1. AgCu2SbS4 (I-42m), Sr on Ag's site: HSE06 hybrid DFT (+1/0) donor level above the valence band 0.71 eV, (+1/0) donor level below the conduction band 0.00 eV
2. As2Cs2S6Sn (No. 164): r2SCAN+rVV10 theoretical direct gap Eg^dir 0.61 eV, theoretical E_gap with SO coupling 0.61 eV
3. cubic perovskite strontium hafnium oxide, initialized in Pm-3m symmetry: DFT (PBEsol) length of lattice vector a 4.096 Å, D_calc 7.591 g/cm3, average distance from each atom to its closest neighbor 2.218 Å, minimum distance from Hf to any other atom 2.048 Å [experimental value: a = 4.08 Å (perovskite, cubic perovskite cell); SrHfO3 (orthorhombic perovskite, Pnma): density = 7.6 g/cm³]
4. Mg2PdZn2 (C2/c): r2SCAN meta-GGA interband part of Im ε(ω) at a photon energy of 0.5 eV 107, interband part of Im ε(ω) at a photon energy of 0.75 eV 54, interband part of Im ε(ω) at a photon energy of 1 eV 36, interband part of Im ε(ω) at a photon energy of 1.25 eV 25, interband part of Im ε(ω) at a photon energy of 1.5 eV 20, interband part of Im ε(ω) at a photon energy of 2 eV 11
5. platinum germanide Pt3Ge2 (No. 62), (001) surface, terminated by 2 Ge (out of Pt4Ge4) over Pt, Pt4Ge2 (out of Pt4Ge4) and Pt: r2SCAN meta-GGA E_surf 1.1 J/m^2
6. Rh-Cu compound Rh3Cu2 (No. 166): MACE-MPA-0 (machine-learned potential) (remark: without LO-TO splitting) highest optical phonon frequency at Γ 228 cm^-1
7. Mg-V-Cu compound MgV10Cu7 (No. 38): r2SCAN meta-GGA largest local moment 0.46 μB, net magnetization 0.00 T, abs((N_↑ − N_↓)/(N_↑ + N_↓)) at EF 1 %
8. Hf3S2SeTe3 (No. 146): rVV10 minimum optical phonon frequency ω_min at the Γ point (imaginary modes negative) 58.50 cm^-1
9. ordered Bi2Te2.5S0.5 (No. 8): r2SCAN+rVV10 stiffness coefficient c44 27.9 GPa, stiffness coefficient c55 20.7 GPa, stiffness coefficient c66 17.0 GPa, stiffness coefficient c15 -2.7 GPa, stiffness coefficient c25 9.5 GPa, stiffness coefficient c35 -10.5 GPa
10. thallium copper tantalum sulfide TlCu2TaS4 (No. 40): r2SCAN + spin-orbit coupling electrical conductivity per relaxation time σ/τ of the undoped material at 900 K 0.00022 ×10¹⁸ per Ω m s
11. CsY2TlTe4 (P-6m2): MACE-MPA-0 (machine-learned potential) elastic modulus C44 14.47 GPa, ν (Hill average) 0.272, longitudinal sound velocity vl (polycrystalline) 2.902 km/s, vt (polycrystal) 1.625 km/s, Debye temperature from elastic constants 160.2 K
12. F6OZn4 (No. 137): r2SCAN meta-GGA theoretical energy gap 3.6 eV
13. calcium selenogallate (CaGa2Se4) (No. 97): HSE06 hybrid DFT theoretical energy gap 2.6 eV
14. Zr-Ag-Zn compound Zr4AgZn (No. 123), (110) surface, 6.9 Å thick: DFT (PBEsol) N(E) within ~0.2 eV of EF 1.357 states/eV per atom
15. bismuth orthotantalate (BiTaO4) (No. 2), Zr atom occupying a Bi lattice site (site 2 of 2), 1 in every 4 substituted: DFT (PBEsol) substitution energy -3.9 eV
16. scandium nickel antimonide Sc6NiSb2 (No. 189): r2SCAN meta-GGA ratio of absorption cross-section to particle volume for a small sphere suspended in water at wavelengths of 400 to 700 nm 16 μm²/μm³, ratio of absorption cross-section to particle volume for a small sphere suspended in water at wavelengths of 700 to 1350 nm 6.7 μm²/μm³